r2SCAN gives Rh$_2$Pd$_{13}$ (space group P-1) a rhodium 4d occupation number per atom of 8.1, a centroid of the occupied Rh 4d PDOS (E$_F$ = 0) of -2.65 eV, a palladium 4d occupation number per atom of 9.2 and a centroid of the occupied Pd 4d PDOS (E$_F$ = 0) of -2.70 eV. r2SCAN predicts that Pt$_3$Bi$_2$S$_2$ (space group I2$_1$3) has an interband contribution to ε$_2$ at 0.5 eV of 64, an interband contribution to ε$_2$ at 0.75 eV of 40, an interband contribution to ε$_2$ at 1 eV of 31, an interband contribution to ε$_2$ at 1.25 eV of 23, an interband contribution to ε$_2$ at 1.5 eV of 21 and an interband contribution to ε$_2$ at 2 eV of 18. PBEsol gives LaCu$_4$Sn$_2$ (space group I4/mcm) (in the unit cell of SrCu$_4$Sn$_2$) a K$_0$ of 96 GPa. r²SCAN+rVV10 predicts that Ba$_2$YNpS$_6$ (space group P2$_1$/c) has an electron effective mass of 2.90 m0. HSE06 gives Te-site I (I$_{\mathrm{Te}}$) in Sb$_2$Te$_3$ (space group C2/m) (Wyck. 4i, x/a = 0.43, y/b = 0, z/c = 0.14) a (0/+1) defect level above the top of the valence band of 0.52 eV and a (0/+1) defect level below the bottom of the conduction band of 0.00 eV. r2SCAN predicts that La$_3$Ni$_2$Sn$_4$ (space group C2/m) has an electric field gradient V$_{zz}$ at Ni of 0.80 ×10²¹ V/m², an asymmetry parameter of the electric field gradient at Ni of 0.96, a magnitude of C$_Q$(Ni) of 3.13 MHz and a highest nuclear quadrupole resonance frequency of nickel of 1.79 MHz. r2SCAN gives Ag$_4$Ga (space group I4/m) a perceptual lightness L* of 89, a CIELAB a* of 3, a CIELAB b* of 4 and a CIELAB chroma C* of 5. r²SCAN+rVV10 predicts that C$_9$H$_8$Cl$_3$NO$_2$ (space group P-1) has an elastic stiffness constant C$_{24}$ of 0.5 GPa, an elastic stiffness constant C$_{25}$ of 0.7 GPa, an elastic stiffness constant C$_{26}$ of -1.7 GPa, an elastic stiffness constant C$_{34}$ of -2.4 GPa, an elastic stiffness constant C$_{35}$ of -4.4 GPa and an elastic stiffness constant C$_{36}$ of 1.7 GPa. r²SCAN+rVV10 with HSE06 band edges predicts that Si on Ge's site in Hg2GeSiAs4 (space group I-4) (in the growth that favours it most) has a formation energy (charge 0, Fermi level at VBM) of -0.02 eV. PBEsol gives AgCo$_2$NiF$_8$ (space group Cmmm) (remark: not the ground state) a volume per atom of 12.1 Å^3/atom. r2SCAN gives FeCo4 (space group I4/m) a K$_0$ of 204 GPa. LDA+U gives a two-dimensional crystal of CoTeI (space group C2/m) (1 monolayer) a cleavage energy of 0.15 J/m^2. r²SCAN+U predicts that CaFeF5 (space group P21/c) has a rigidity modulus of 28.9 GPa, an E of 73.9 GPa, a Poisson's ratio σ of 0.28, a mass density of 3.19 g/cm3, an inverse volume compressibility of 53.9 GPa and an elastic anisotropy (universal index) of 2.6. Experimentally, it has a density of 3.22 g/cm³. PBEsol predicts that LaFe$_2$Pb (space group P6$_3$/mmc) has a c$_{44}$ of 27.92 GPa, a Poisson's ratio ν$_H$ in the Hill approximation of 0.341, a longitudinal acoustic velocity (polycrystalline average) of 3.588 km s⁻¹, a transverse sound velocity v$_t$ of the polycrystalline aggregate of 1.763 km s⁻¹ and a Debye characteristic temperature from elastic data of 212.4 K. r2SCAN predicts that Sm$_2$OSeF$_2$ (space group P6$_3$/m) (600 K) has a lattice thermal conductivity of 1.9 W/m·K, an isotopically pure lattice thermal conductivity of 1.9 W/m·K, a phonon thermal conductivity κ$_{ph}$ in grains of size 100 nm of 1.6 W/m·K, a lattice thermal diffusivity of 0.80 mm²/s, a volumetric heat capacity at constant volume of 2.35 MJ/(m³ K) and a heat-capacity-weighted phonon–phonon linewidth in per cent of frequency of 3.8. r2SCAN predicts that Ti$_2$Pd$_3$Pt (space group Cmmm) has a size of the spin moment per titanium atom with spin-orbit interaction included of 0.50 μB and a total spin magnetic moment with spin-orbit coupling of 1.23 μB per formula unit. r2SCAN predicts that LaMn$_4$Al$_8$ (space group I4/mmm) (remark: without LO-TO splitting) has an ω$_{max}$(Γ) of 357 cm⁻¹. HSE06 predicts that Tutton salt Tl$_2$Mn(SeO$_4$)$_2$·6H$_2$O has a computed band gap of 4.37 eV. HSE06 predicts that CsBiCuCl6 (space group C2) has a computed band gap of 2.53 eV. r2SCAN predicts that Ni4Cu5 (space group I4/mmm) has a spontaneous magnetization of 0.20 T and a spin polarization of the density of states at the Fermi level of -60 %. EAM (force field) predicts that PtNiCu$_2$Al$_6$ (space group P3m1) (under biaxial strain of +0.5% in the (0001) plane) has an energy relative to the unstrained structure of 0.346 meV atom⁻¹ and an average in-plane normal stress (+ tensile, − compressive) of 0.696 GPa. r2SCAN predicts that Ga on Si's site next to Zn on Si's site in diamond cubic Si (space group Fd-3m) has a (−1/0) defect level above the top of the valence band of 0.13 eV. r²SCAN shifted to the HSE06 gap predicts that CsMgNpF$_6$ (space group Imma) has a direct absorption edge (α = 1 μm⁻¹) of 4.96 eV, a computed excess of the optical onset over the energy gap of 1.12 eV, a direct absorption edge (α = 10 μm⁻¹) of 5.52 eV, a direct contribution to the absorption coefficient at 589 nm of 0.00 per μm and a theoretical maximum power conversion efficiency of a 0.5 μm thick solar cell from direct absorption of 0.0 %. r²SCAN+rVV10 gives C3BiH9 (space group P-1) a carbon 2p occupation number per atom of 3.6, a band center ε_2p − E$_{VBM}$ of occupied C states of -3.77 eV, a bismuth 6s occupation number per atom of 1.7, a band center ε_6s − E$_{VBM}$ of occupied Bi states of -8.77 eV, a bismuth 6p occupation number per atom of 2.6 and a band center ε_6p − E$_{VBM}$ of occupied Bi states of -1.37 eV. r²SCAN with spin–orbit coupling gives BaCeV2O8 (space group P-3m1) a spin-orbit-induced spin splitting in the valence band of 0.00 meV, a spin-splitting parameter α of the valence band of 0.00 eV Å, a spin-orbit-induced spin splitting in the conduction band of 0.00 meV and a spin-splitting parameter α of the conduction band of 0.00 eV Å. r²SCAN+rVV10 gives Sr2NiCu (space group P63/mmc) a K$_0$ of 28 GPa. DSH gives K$_3$NaSe$_4$O$_{10}$ (space group Pm) (in the unit cell of K$_3$NaS$_4$O$_{10}$) a computed smallest direct gap of 4.855 eV. r²SCAN with spin–orbit coupling predicts that positive charge carriers (holes) in ordered Hg$_{0.25}$Cd$_{0.75}$O (space group Pmn2$_1$) (remark: The undoped crystal's own electrons and holes change the coefficient by 10 μV/K or more up to 10²⁰ per cm³ at 300 K, up to 10²⁰ at 600 K and up to 10²¹ at 900 K, and the second set's often at heavier doping and lower temperature too. Those values, of which some even have their sign reversed, hang on the gap, and on giving electrons and holes the same relaxation time. r2SCAN usually makes a gap too narrow. HSE06 gives these bands a gap of 0.56 eV) has a Seebeck coefficient at 900 K and a carrier concentration of 1e+18 cm⁻³ of -66 μV K⁻¹, a Seebeck coefficient at 900 K and a carrier concentration of 1e+19 cm⁻³ of -60 μV K⁻¹, a Seebeck coefficient at 900 K and a carrier concentration of 1e+20 cm⁻³ of 21 μV K⁻¹ and a Seebeck coefficient at 900 K and a carrier concentration of 1e+21 cm⁻³ of 160 μV K⁻¹. r²SCAN with HSE06 band edges predicts that antisite N on the Si sublattice (N$_{\mathrm{Si}}$) in orthorhombic MgSiN$_2$ (space group Pna2$_1$) has a PL band width W(300 K) for hole capture by the -1 state of 0.66 eV. r2SCAN gives Zr$_3$Au$_2$ (space group P4/mmm) a density of states at the Fermi energy including spin-orbit interaction of 0.82 per eV per atom. r2SCAN gives PtCu$_7$ (space group Fm-3m) a R(450 nm) of 62 %, a R(550 nm) of 69 %, a R(633 nm) of 71 % and a R(650 nm) of 71 %. r²SCAN+U predicts that LaFe$_2$SnO$_6$ (space group P1) (300 K) has a 100 × F$_{cubic}$/F$_{harmonic}$ at classical thermal displacements of 16, a % of heat-carrying phonon scattering from 4ph processes of 6 and a percentage contribution of tunneling to thermal conductivity of 8.